Simulation summary

r²SCAN+U and HSE06 gives CaNiPd3O8 [R-3m] a highest polar longitudinal frequency of 647 cm-1.